We ran DFT-HSE06 on Bᵢ in a-Zr–Al–O (18.2 at.% Zr, 18.2 at.% Al and 63.6 at.% O) (mean across sites) (remark: this method missed its lab check; a learned potential made the glass) and found that its unrelaxed charge transition level from E_VBM, +1 → +2 in the +1 geometry is 1.40 eV and its Ec − E_vert(+1→+2) is 3.92 eV.